At the DFT (PBEsol) level, orthorhombic SrCaRh2Sn2 [Imma] shows a longitudinal wave velocity of the polycrystalline aggregate of 3.778 km/s, a polycrystalline transverse sound velocity of 2.102 km/s and a ΘD (elastic) of 242.1 K.
According to HSE03, KNa2TlBrCl3 [Pm] has a longitudinal wave velocity of the polycrystalline aggregate of 3.090 km/s, a polycrystalline transverse sound velocity of 1.694 km/s and a ΘD (elastic) of 183.4 K.
According to PET-OMat-S (machine-learned potential), cubic Ir7In [Fm-3m] has a longitudinal wave velocity of the polycrystalline aggregate of 4.985 km/s, a polycrystalline transverse sound velocity of 2.797 km/s and a ΘD (elastic) of 375.0 K.
According to DFT (PBEsol), tetragonal Co2Pd2Ni [I4mm] has a longitudinal wave velocity of the polycrystalline aggregate of 5.662 km/s, a polycrystalline transverse sound velocity of 2.928 km/s and a ΘD (elastic) of 424.2 K.